Crystal & Space group & Functional & Unit-cell volume [Å³] & Number of atoms in the cell \\
\hline
Al2HfSe5 & P21/m & r2SCAN+rVV10 & 403.4 & 16 \\